Computed values

crystal  symmetry  case  theory  remark  result
amorphous Al$_{2}$MgO$_{4}$  -  holes trapped by the film itself, avg. over sites  HSE06 hybrid DFT  this method failed its lab check; a learned potential made the glass  E(2+/1+) - E$_{VBM}$ 0.80 eV; E$_{CBM}$ - E(2+/1+) 4.38 eV; E(1+/0) - E$_{VBM}$ 0.69 eV; E$_{CBM}$ - E(1+/0) 4.48 eV; E(2+/0) - E$_{VBM}$ 0.75 eV; E$_{CBM}$ - E(2+/0) 4.43 eV
Cs(NH$_{3}$)NH$_{2}$  Pnma, No. 62  Cs-site vacancy  HSE06 hybrid DFT  further charges may be stable  E(0/1-) - E$_{VBM}$ 0.69 eV; E$_{CBM}$ - E(0/1-) 3.24 eV
amorphous Al$_{2}$HfO$_{5}$  -  Hf-site Ta, avg. over sites  HSE06 hybrid DFT  this method failed its lab check; a learned potential made the glass  E(1+/0) - E$_{VBM}$ 4.27 eV; E$_{CBM}$ - E(1+/0) 1.46 eV; E(0/1-) - E$_{VBM}$ 4.90 eV; E$_{CBM}$ - E(0/1-) 0.83 eV
LaSb$_{3}$Te$_{6}$  P2$_{1}$/m, No. 11  Te-site vacancy, atomic position 2e: 0.13, 0.25, 0.48  DD-RSH-CAM  further charges may be stable  E(2+/0) - E$_{VBM}$ 0.38 eV; E$_{CBM}$ - E(2+/0) 0.37 eV
ScTiSbO6  P-31c  Sb on Ti's site  HSE06 hybrid DFT  further charges may be stable  E(1+/0) - E$_{VBM}$ 3.92 eV; E$_{CBM}$ - E(1+/0) 0.51 eV
wurtzite AlN  P6$_{3}$mc, No. 186  Al-site C  HSE06 hybrid DFT  -  E(1+/0) - E$_{VBM}$ 3.97 eV; E$_{CBM}$ - E(1+/0) 1.63 eV; E(0/1-) - E$_{VBM}$ 4.04 eV; E$_{CBM}$ - E(0/1-) 1.56 eV
CaBi$_{2}$O$_{4}$  C2/m, No. 12  Bi-on-Ca antisite defect  r2SCAN with HSE06 band edges  further charges may be stable  E(3+/1+) - E$_{VBM}$ 1.12 eV; E$_{CBM}$ - E(3+/1+) 1.80 eV
ZrP$_{2}$O$_{7}$  Pnnm, No. 58  Zr-site Mn  r2SCAN with HSE06 band edges  further charges may be stable; The perfect crystal gains by a distortion that a defect or a carrier set off in another calculation, so it is probably unstable at 0 K, and these numbers are for the undistorted form  E(0/1-) - E$_{VBM}$ 2.29 eV; E$_{CBM}$ - E(0/1-) 3.78 eV; E(1-/2-) - E$_{VBM}$ 3.50 eV; E$_{CBM}$ - E(1-/2-) 2.57 eV
BiAsO$_{4}$  P2$_{1}$/c, No. 14  As-site W  HSE06 hybrid DFT  -  E(1+/1-) - E$_{VBM}$ 3.17 eV; E$_{CBM}$ - E(1+/1-) 1.65 eV
InNbO$_{4}$  P2/c, No. 13  H interstitial  HSE06 hybrid DFT  further charges may be stable  E(1+/0) - E$_{VBM}$ 4.30 eV; E$_{CBM}$ - E(1+/0) 0.58 eV
SiO$_{2}$  C222$_{1}$, No. 20  O-site F, crystallographic site 8c, frac. coords. [0.16, 0.22, 0.95]  HSE06 hybrid DFT  -  E(1+/0) - E$_{VBM}$ 4.89 eV; E$_{CBM}$ - E(1+/0) 2.60 eV; E(0/1-) - E$_{VBM}$ 5.19 eV; E$_{CBM}$ - E(0/1-) 2.30 eV
C8H8O2  P21/c  C vacancy, site 4e at 0.16 0.02 0.38  r2SCAN+rVV10 with HSE06 band edges  -  E(1+/0) - E$_{VBM}$ 0.19 eV; E$_{CBM}$ - E(1+/0) 3.50 eV
Sc$_{2}$O$_{2}$S  P6$_{3}$/mmc, No. 194  native Sc interstitial  r2SCAN with HSE06 band edges  further charges may be stable  E(3+/1+) - E$_{VBM}$ 1.88 eV; E$_{CBM}$ - E(3+/1+) 1.31 eV; E(1+/0) - E$_{VBM}$ 2.65 eV; E$_{CBM}$ - E(1+/0) 0.54 eV; E(0/1-) - E$_{VBM}$ 2.94 eV; E$_{CBM}$ - E(0/1-) 0.24 eV
GaAlTe$_{3}$  Cc, No. 9  Te-on-Al antisite defect  HSE06 hybrid DFT  -  E(1+/0) - E$_{VBM}$ 0.33 eV; E$_{CBM}$ - E(1+/0) 1.07 eV; E(0/1-) - E$_{VBM}$ 0.57 eV; E$_{CBM}$ - E(0/1-) 0.83 eV
cubic BN  -  B-site Mg adjacent to a N-site vacancy  PBE0  -  E(2+/1+) - E$_{VBM}$ 1.01 eV; E(1+/0) - E$_{VBM}$ 1.44 eV; E(0/1-) - E$_{VBM}$ 4.97 eV; E(1-/2-) - E$_{VBM}$ 6.07 eV
Pr$_{2}$(HPO$_{3}$)$_{3}$·H$_{2}$O  P2$_{1}$/c, No. 14  O-site C, atomic position 4e: 0.34, 0.12, 0.8  HSE06 hybrid DFT  4f levels left out  E(1+/0) - E$_{VBM}$ 3.09 eV; E$_{CBM}$ - E(1+/0) 4.34 eV; E(0/2-) - E$_{VBM}$ 4.60 eV; E$_{CBM}$ - E(0/2-) 2.83 eV
Ag2TeS3  Cc  interstitial S  DD-RSH-CAM  -  E(1+/0) - E$_{VBM}$ 0.78 eV; E$_{CBM}$ - E(1+/0) 1.80 eV; E(0/1-) - E$_{VBM}$ 1.93 eV; E$_{CBM}$ - E(0/1-) 0.65 eV; E(1-/2-) - E$_{VBM}$ 2.44 eV; E$_{CBM}$ - E(1-/2-) 0.15 eV
tetradymite Bi$_{2}$Te$_{2}$S  -  Bi-site Pb  DD-RSH-CAM  -  E(0/1-) - E$_{VBM}$ 0.00 eV; E$_{CBM}$ - E(0/1-) 0.65 eV
CuHg$_{2}$InS$_{4}$  Pmn2$_{1}$, No. 31  In-site Mg  HSE06 hybrid DFT  -  E(0/1-) - E$_{VBM}$ 0.03 eV; E$_{CBM}$ - E(0/1-) 0.69 eV
La$_{3}$CuSiS$_{7}$  P6$_{3}$, No. 173  Si-site vacancy  r2SCAN with HSE06 band edges  further charges may be stable  E(2+/0) - E$_{VBM}$ 0.95 eV; E$_{CBM}$ - E(2+/0) 1.72 eV; E(0/2-) - E$_{VBM}$ 1.33 eV; E$_{CBM}$ - E(0/2-) 1.34 eV; E(2-/4-) - E$_{VBM}$ 1.94 eV; E$_{CBM}$ - E(2-/4-) 0.73 eV
Cu2Al2TeSe3  C2  Te vacancy  HSE06 hybrid DFT  -  E(2+/0) - E$_{VBM}$ 0.49 eV; E$_{CBM}$ - E(2+/0) 1.60 eV; E(0/1-) - E$_{VBM}$ 1.51 eV; E$_{CBM}$ - E(0/1-) 0.58 eV; E(1-/2-) - E$_{VBM}$ 1.77 eV; E$_{CBM}$ - E(1-/2-) 0.32 eV
ordered Cd$_{0.25}$Zn$_{0.75}$O  Pmn2$_{1}$, No. 31  Cd-site Li  r2SCAN with HSE06 band edges  further charges may be stable  E(0/1-) - E$_{VBM}$ 0.35 eV; E$_{CBM}$ - E(0/1-) 1.63 eV
ZrO$_{2}$  P4$_{2}$/nmc, No. 137  Zr-site Al  r2SCAN with HSE06 band edges  -  E(2+/1+) - E$_{VBM}$ 1.13 eV; E$_{CBM}$ - E(2+/1+) 4.58 eV; E(1+/1-) - E$_{VBM}$ 1.43 eV; E$_{CBM}$ - E(1+/1-) 4.27 eV
orthorhombic WO$_{3}$  Pbcn, No. 60  Cu interstitial  HSE06 hybrid DFT  -  E(3+/2+) - E$_{VBM}$ 0.36 eV; E$_{CBM}$ - E(3+/2+) 2.52 eV; E(2+/1+) - E$_{VBM}$ 2.52 eV; E$_{CBM}$ - E(2+/1+) 0.36 eV; E(1+/0) - E$_{VBM}$ 2.88 eV; E$_{CBM}$ - E(1+/0) 0.00 eV